compound, space group, system, method, volume in LDA [Å³ per atom], formation energy in LDA [eV per atom]
YPd2Sb, Fm-3m, compare: elements, DFT (LDA), 18.39, -0.885